{"formula": "InSc2CuN", "sg": "P4/mmm", "xc": "HSE06", "lowest zone-center optical phonon frequency (negative if imaginary) [1/cm]": 85.33}
{"formula": "ScSb3Se6", "sg": "P1", "case": "neutral Sc-on-Sb antisite (site 3 of 3), 30-atom host supercell, chemical potentials taken from the elemental phases", "xc": "HSE06+D3(BJ)", "remark": "doubtful: it includes the strain energy of another functional's geometry", "defect formation enthalpy ΔHf [eV]": -4.27}
{"formula": "PtNb6Ta5", "sg": "Immm", "xc": "r²SCAN", "enthalpy of formation [eV per atom]": -0.14}
{"formula": "PdSr2Ba", "sg": "Cmcm", "xc": "r2SCAN+rVV10", "spectral extent of optical hyperbolicity [eV]": 0.00, "average interband ε₂ between 800 and 2500 nm": 30}
{"formula": "Al0.125Ga0.875As0.5P0.5/Al0.3125Ga0.6875As on GaAs(001)", "xc": "HSE06+SOC", "conduction band offset Ec(Al0.3125Ga0.6875As) − Ec(Al0.125Ga0.875As0.5P0.5) [eV]": -0.013, "valence band offset Ev(Al0.125Ga0.875As0.5P0.5) − Ev(Al0.3125Ga0.6875As) [eV]": -0.047, "computed band gap of Al0.125Ga0.875As0.5P0.5 [eV]": 1.778, "computed band gap of Al0.3125Ga0.6875As [eV]": 1.718}
{"formula": "PaLaSr2P4", "sg": "P2/m", "xc": "HSE06", "computed band gap Eg [eV]": 0.72}
{"formula": "NpTl2Li2S4", "sg": "C2/m", "xc": "r²SCAN", "V/N [Å^3/atom]": 23.4}
{"formula": "SnMnCu2Te3S", "sg": "Cm", "xc": "r2SCAN+rVV10", "mean Bader charge on copper atoms [e]": 0.31, "mean Bader charge on manganese atoms [e]": 1.00, "mean Bader charge on tin atoms [e]": 0.93, "mean Bader charge on tellurium atoms [e]": -0.53, "mean Bader charge on sulfur atoms [e]": -0.95}
{"formula": "Cu2Sb (100)", "sg": "P4/nmm", "case": "Cu2Sb termination above Cu2Sb", "xc": "r²SCAN", "shift of the outer Cu atoms toward the vacuum, relative to the slab midplane [Å]": -0.22, "shift of the outer Sb atoms toward the vacuum, relative to the slab midplane [Å]": 0.10}
{"formula": "Bi2Ge2O7", "sg": "C2/m", "xc": "r²SCAN", "enthalpy of formation [eV per atom]": -1.58}
{"formula": "SnGe4Se5", "sg": "C2/m", "xc": "r²SCAN", "44 component of the elastic stiffness tensor in Voigt notation [GPa]": 36.6, "55 component of the elastic stiffness tensor in Voigt notation [GPa]": 47.5, "66 component of the elastic stiffness tensor in Voigt notation [GPa]": 66.7, "15 component of the elastic stiffness tensor in Voigt notation [GPa]": -10.4, "25 component of the elastic stiffness tensor in Voigt notation [GPa]": -19.1, "35 component of the elastic stiffness tensor in Voigt notation [GPa]": 25.2}
{"formula": "Cu4Y3Ge4", "sg": "Immm", "xc": "r²SCAN", "reflectance (λ = 450 nm) [%]": 38, "reflectance (λ = 550 nm) [%]": 40, "reflectance (λ = 633 nm) [%]": 48, "reflectance (λ = 650 nm) [%]": 48}
{"formula": "NiFe4Hf", "sg": "F-43m", "xc": "rVV10", "remark": "doubtful: it includes the strain energy of another functional's geometry", "enthalpy of formation [eV per atom]": -0.14}
{"formula": "URb2Se2S2", "sg": "Immm", "xc": "r2SCAN+rVV10", "distance to the convex hull [meV/atom]": 99, "cohesive energy per atom [eV per atom]": 4.11, "D_calc [g/cc]": 4.78, "formation energy with SOC [eV per atom]": -1.384}
{"formula": "La2CoCuAu", "sg": "Cmcm", "xc": "r²SCAN", "magnetic ordering temperature in the mean-field approximation [K]": 1220, "Curie–Weiss temperature [K]": 1220, "magnon bandwidth [meV]": 1110}
{"formula": "Ag2Cu3Pd6", "sg": "R-3m", "xc": "r²SCAN", "remark": "metallic, and in good metals electrons carry most of the heat", "bulk/shear modulus ratio": 2.93, "longitudinal wave velocity [km s⁻¹]": 4.64, "speed of sound (transverse waves) [km s⁻¹]": 2.25, "average speed of sound [km s⁻¹]": 2.52, "Debye temperature [K]": 308, "minimum lattice thermal conductivity κ_min [W/(m·K)]": 0.86}
{"formula": "YCaON", "sg": "P4/mmm", "xc": "r²SCAN", "bulk/shear modulus ratio": 1.35, "longitudinal wave velocity [km s⁻¹]": 7.83, "speed of sound (transverse waves) [km s⁻¹]": 4.78, "average speed of sound [km s⁻¹]": 5.28, "Debye temperature [K]": 648, "minimum lattice thermal conductivity κ_min [W/(m·K)]": 1.6}
{"formula": "a-Hf19.2Si8.1Zr4.4Al2O66.3", "xc": "r2SCAN+rVV10", "remark": "a learned potential made the glass", "material density [g/cc]": 6.719, "modulus of elasticity [GPa]": 119.464, "mean coordination of the cations": 5.590, "mean bond length [Å]": 2.008, "E_form [eV per atom]": -3.476}
{"formula": "CsBr", "sg": "P63/mmc", "case": "started as P63/mmc", "xc": "PBEsol", "bulk modulus K [GPa]": 12, "lab value": "CsBr (B2 (CsCl-type), Pm-3m): bulk modulus 15.7 GPa"}
{"formula": "Cu2HgSiTeS3", "sg": "Cm", "xc": "r²SCAN", "distance to the convex hull [meV/atom]": 91, "cohesive energy per atom [eV per atom]": 3.38, "D_calc [g/cc]": 5.66, "formation energy with SOC [eV per atom]": -0.377}
{"formula": "WAlO5", "sg": "P-3", "xc": "r2SCAN+rVV10", "computed direct gap Eg^dir [eV]": 1.16}
{"formula": "InAs(110) (F-43m)/ThOTe(001) (P4/nmm) junction", "xc": "r2SCAN+rVV10", "work of separation (WoS) [J m⁻²]": 0.345, "closest atomic contact across the interface [Å]": 3.05, "potential step due to the interface dipole [eV]": 0.0819}
{"formula": "TiBa2S4", "sg": "Pnma", "case": "electron transport", "xc": "r2SCAN+SOC", "maximum PF/τ at 300 K [×10¹⁰ W/(m K² s)]": 4.4, "maximum PF/τ at 600 K [×10¹⁰ W/(m K² s)]": 9.5, "maximum PF/τ at 900 K [×10¹⁰ W/(m K² s)]": 13}
{"formula": "Ti2K6O7 (10-2)", "sg": "P21/c", "case": "KO termination above K", "xc": "r²SCAN", "surface energy [J m⁻²]": 0.36}